Simulation summary

Crystal; Symmetry; Theory; Result
Sr₃CaO₄; Cmmm, #65; PBEsol; "volume of the unit cell 256.0 Å³; number of atoms in the cell 16"
Cs2ZnGeSe4; P4/nbm; SevenNet-0 (machine-learned potential); volume of the unit cell (16 atoms) 524.6 Å³
Nb4PbC2; R-3m; PET-MAD-S 1.6 (machine-learned potential); "volume of the unit cell (hexagonal axes) 326.2 Å³; number of formula units Z 3"
SrCaPb; Pnma, #62; r²SCAN; volume of the unit cell (Z = 4) 427.9 Å³